Simulation summary

Crystal & Symmetry & Case & Functional & Remark & Result \\
\hline
ScIrGa & Pnma, No. 62 & - & r2SCAN meta-GGA & - & plasma frequency 3.84 eV; rms Fermi velocity 4.34 ×10⁵ m/s; resistivity times mean free path 15.6 ×10⁻¹⁶ Ω m²; lowest plasma frequency 2.40 eV; highest plasma frequency 4.87 eV; resistivity times mean free path along best axis 10.3 ×10⁻¹⁶ Ω m² \\
P$\bar{4}$m2 AlGaAs$_2$(100) [zincblende (110)] grown on F$\bar{4}$3m ZnSe(110) & - & - & HSE06 hybrid DFT & not checked against measurements & valence offset (film less substrate) 0.94 eV; conduction offset (film less substrate) 0.36 eV \\
NiCu$_2$Au & I$\bar{4}$m2, No. 119 & - & r2SCAN meta-GGA & - & plasma frequency 6.01 eV; rms Fermi velocity 6.15 ×10⁵ m/s; resistivity times mean free path 8.65 ×10⁻¹⁶ Ω m²; lowest plasma frequency 5.88 eV; highest plasma frequency 6.24 eV; resistivity times mean free path along best axis 7.64 ×10⁻¹⁶ Ω m² \\
C40 VSi2 & P6222 & (11-20) surface, 5.3 Å film & PET-MAD-S 1.6 (machine-learned potential) & - & surface energy 2.39 J/m2 \\